Simulation summary

Task: estimate the r2SCAN+rVV10 result for Sn(100) [I41/amd] deposited on CoGe2(111) [Cmce], fit 3.
Answer: interfacial work of separation 1.43 J m⁻², shortest distance across the interface 2.65 Å and interfacial contact potential -0.549 eV

Task: estimate the r²SCAN result for Ge1 In2 N4 Zn1 in I-42m.
Answer: formation energy per atom -0.17 eV per atom

Q: What does r2SCAN with HSE06 band edges give for C on As's site in InGa7As8 in F-43m (site 16e at 0.13 0.13 0.13, in the growth that favours it most)?
A: The defect formation energy at mid-gap is 1.69 eV.

Task: estimate the r²SCAN result for Lu5RhAu9 in I4mm.
Answer: volume 19.5 A^3/atom

Task: estimate the r2SCAN+rVV10 result for a-Zn-W-Ge-O (cation ratio Zn:W:Ge = 62:20:18) (remark: a learned potential made the glass).
Answer: isochoric specific heat capacity from harmonic phonons at 100 K 0.201 J g⁻¹ K⁻¹, isochoric specific heat capacity from harmonic phonons at 150 K 0.282 J g⁻¹ K⁻¹, isochoric specific heat capacity from harmonic phonons at 200 K 0.342 J g⁻¹ K⁻¹, isochoric specific heat capacity from harmonic phonons at 250 K 0.387 J g⁻¹ K⁻¹, isochoric specific heat capacity from harmonic phonons at 300 K 0.421 J g⁻¹ K⁻¹ and isochoric specific heat capacity from harmonic phonons at 400 K 0.467 J g⁻¹ K⁻¹

Q: What does GGA-PBEsol give for the B1 AgCl(0 0 1) surface (16.3 Å slab)?
A: The surface electron affinity χ is 4.55 eV.
When AgCl (Fm-3m) is measured, the surface electron affinity is 3 eV.

Q: What does r²SCAN give for a random substitutional alloy of CuAlxSc1−xO2 (x = 0.633) in P63/mmc?
A: The average Al–O nearest-neighbor distance is 1.93 Å and the average Sc–O nearest-neighbor distance is 2.09 Å.

Task: estimate the r²SCAN result for AuTc(PO4)2 in P-1.
Answer: m*_DOS (electrons) 4.3 m_e, NC (300 K) 2.2e+20 per cm³, energy separation to the next conduction band of the same spin 2.30 eV, E_CBM(opposite spin) − E_CBM 0.94 eV, effective mass of holes 1.4 m_e and mdh* 1.2 m_e

Task: estimate the r2SCAN shifted to the HSE06 gap result for Zn2(PO4)(OH) in P-1.
Answer: optical absorption edge at 1 μm⁻¹ (direct transitions only) 6.05 eV, calculated absorption onset relative to the band gap 0.67 eV, optical absorption edge at 10 μm⁻¹ (direct transitions only) 7.16 eV, direct optical absorption coefficient α at λ = 589 nm 0.00 per μm and theoretical maximum power conversion efficiency of a 0.5 μm thick solar cell from direct absorption 0.0 %

Task: estimate the Boltzmann equation in r2SCAN result for chalcopyrite AgAlSe2 in I-42d.
Answer: coherence fraction κC/(κP + κC) at 300 K from r2SCAN BTE calculations 14.90 %, ratio of largest to smallest principal lattice thermal conductivity at 300 K from the phonon Boltzmann equation at the r²SCAN level 1.28, lattice thermal conductivity along the least conductive direction at 300 K (BTE, r2SCAN) 0.72 W/(m K), mean fractional phonon linewidth at T = 300 K from r²SCAN Boltzmann transport calculations 4.43 % and avg. lattice thermal conductivity (LTC) at 300 K with the r2SCAN meta-GGA 0.90 W/(m K)

Q: What does r²SCAN give for the (001) surface of KY2CuS4 in Cmcm (ending in half a plane of KCuS over S, from the bulk band edges)?
A: The surface electron affinity χ is 3.44 eV.

Q: What does r2SCAN shifted to the HSE06 gap give for GeSi in C2/m?
A: The n(0) is 3.54, the optical permittivity ε_opt is 12.6, the refractive index at 589 nm is 4.34, the long-wavelength refractive-index anisotropy is 0.120, the optical birefringence at 589 nm is 0.563 and the optical absorption edge at 1 μm⁻¹ (direct transitions only) is 1.88 eV.